Simulation summary

According to DFT-HSE06, LaPd5P in P4/mmm has a unit cell volume (Z = 1) of 119.4 Å³. According to DFT-r2SCAN, Hf7Ta in Im-3m has a unit cell volume (16 atoms) of 343.9 Å³. At the DFT-PBEsol level, PdNiSn in P4/nmm shows a unit cell volume (Z = 2) of 93.68 Å³ and a volume per atom of 15.61 Å³. At the DFT (LDA) level, AgMgZnGaS4 in I-4, tetragonal shows a unit cell volume of 324.7 Å³, a number of atoms in the cell of 16 and a volume per atom of 20.29 Å³. According to DFT-PBEsol, wurtzite zinc sulfide in P63mc, hexagonal has a unit cell volume of 77.08 Å³ and a number of formula units Z of 2. At the r²SCAN+U level, double perovskite Ba2NiMoO6 shows a unit cell volume of 525.2 Å³ and a number of formula units Z of 4. According to r²SCAN+rVV10, K2BaAu3Sb3 in P63/mcm has a unit cell volume of 556.2 Å³ and a number of atoms in the cell of 18. According to LAK, AgNi3Al4 in Cmmm, orthorhombic has a unit cell volume of 212.4 Å³ and a number of formula units Z of 2. At the PET-MAD-S 1.6 (machine-learned potential) level, Na2AgBiSb2 in P-4m2 (remark: doubtful: it relaxed to a cell whose proportions differ from the given one's by over 8%) shows a unit cell volume (6 atoms) of 177.6 Å³. At the revTPSS level, BaLaPd2P2 in P-3m1, trigonal shows a unit cell volume of 133.8 Å³ and a number of formula units Z of 1. At the DFT-r2SCAN level, Zr2Ti3Al in R-3m, rhombohedral shows a unit cell volume (hexagonal axes, Z = 3) of 344.2 Å³. According to DFT-PBEsol, ScInGaAlSe6 in R3, rhombohedral has a unit cell volume (hexagonal axes, Z = 3) of 679.8 Å³.